DFT results

- BaHf(BO3)2 [R-3m]: r2SCAN unit cell volume (hexagonal axes, 30 atoms) 389.4 Å³, volume per atom 12.98 Å³
- Tl2AgRhH6 [P-3m1]: LAK unit cell volume 155.5 Å³, number of formula units Z 1, volume per atom 15.55 Å³
- C4H4Br2HgN2 [C2/c]: r2SCAN+D3(BJ) unit cell volume (52 atoms) 737.8 Å³
- BaMn2Bi2O [P4/mmm]: r2SCAN cell volume V (6 atoms) 146.7 Å³
- Cu3Pb [R-3m]: PET-OMat-S (machine-learned potential) unit-cell volume (hexagonal axes) 572.8 Å³, number of formula units Z 9
- CaAgAuGeS4 [C2]: PBEsol cell volume 351.8 Å³, number of atoms in the cell 16, volume per atom 21.99 Å³
- In3Te2S2 [C2/m]: MACE-MPA-0 (machine-learned potential) conventional cell volume (Z = 2) 413.4 Å³
- SrCaYBiO6 [P-1]: r2SCAN unit cell volume (Z = 2) 286.8 Å³, volume per atom 14.34 Å³
- ZnAlBSe4 [I-4]: B1WC volume of the conventional unit cell (Z = 2) 299.2 Å³
- scandium platinum arsenide (ScPt5As) [P4/mmm]: r2SCAN+rVV10 unit cell volume (7 atoms) 112.2 Å³
- SnGeAs2 [I-42d]: WC unit cell volume 394.9 Å³, number of formula units Z 4
- Pb4SSeTe2 [Pmm2]: PBE unit-cell volume 256.4 Å³, number of atoms in the cell 8